First-principles data

La2O7TaY [Cmmm] | DFT (PBE) | conventional cell volume (22 atoms) 329.3 Å³
Br5Sn2Tl [P21/c] | r²SCAN+rVV10 | conventional cell volume 999.0 Å³ | number of formula units Z 4
Hf3TiO8 [I-42m] | DFT (PBEsol) | conventional cell volume 255.8 Å³ | number of formula units Z 2
MoTiV2 [Fm-3m] | LAK | conventional cell volume 245.7 Å³ | number of formula units Z 4
chalcopyrite copper gallium diselenide [I-42d] | PET-OMat-S (machine-learned potential) | conventional cell volume (Z = 4) 361.9 Å³
CsH3Mn [P63/mmc] | r2SCAN meta-GGA | conventional cell volume (10 atoms) 181.6 Å³ | volume per atom 18.16 Å³
Pm4S3 [R-3m] | r²SCAN+rVV10 | conventional cell volume (hexagonal axes) 533.6 Å³ | number of formula units Z 3 | volume per atom 25.41 Å³
AgCl3Mn [Pm-3m] | r²SCAN+U+rVV10 | conventional cell volume (5 atoms) 117.0 Å³ | volume per atom 23.39 Å³
Ge5Pr2Ru3 [Ibam] | r2SCAN meta-GGA | conventional cell volume (40 atoms) 734.4 Å³
Ag3NiPd [P2/m] | MACE-MPA-0 (machine-learned potential) | conventional cell volume 160.9 Å³ | number of formula units Z 2
N2NbTi [P4/mmm] | DFT (PBE) | conventional cell volume (4 atoms) 40.84 Å³
OsSTe [P213] | r²SCAN+rVV10 | conventional cell volume 220.2 Å³ | number of formula units Z 4
AgAlO4Si [I-4] | PET-OMAD-S (machine-learned potential) | conventional cell volume (14 atoms) 186.1 Å³
zircosulfate (Zr(SO4)2·4H2O) | r²SCAN+rVV10 | conventional cell volume 1632 Å³ | number of atoms in the cell 184
Ga3YZn [I4mm] | HSE06 hybrid DFT | conventional cell volume 187.8 Å³ | number of formula units Z 2
Ga2InP3 [I-4m2] | MACE-MPA-0 (machine-learned potential) | conventional cell volume 273.4 Å³ | number of formula units Z 2
Ga4Rh5Ti [P4/mmm] | r²SCAN+D3(BJ)-ATM | conventional cell volume 136.8 Å³ | number of formula units Z 1 | volume per atom 13.68 Å³
BaPbZr2O6 [Imm2] | r2SCAN meta-GGA | conventional cell volume 295.7 Å³ | number of atoms in the cell 20 | volume per atom 14.79 Å³
Ba2NbO6Y [P4/mmm] | MACE-MPA-0 (machine-learned potential) | conventional cell volume (10 atoms) 158.8 Å³
Sr2PtPd [Fm-3m] | DFT-LDA | conventional cell volume 368.6 Å³ | number of atoms in the cell 16
Bi2GaSn [Fm-3m] | SevenNet-l3i5 (machine-learned potential) | conventional cell volume 447.9 Å³ | number of atoms in the cell 16 | volume per atom 28.00 Å³
AlCa3N3 [P4/mmm] | WC | conventional cell volume 111.1 Å³ | number of atoms in the cell 7
PtTeY2 [R-3m] | r2SCAN meta-GGA | conventional cell volume (hexagonal axes, Z = 3) 325.3 Å³
CdV2(P2O7)2 [P-1] | r²SCAN+U | conventional cell volume 250.1 Å³ | number of atoms in the cell 21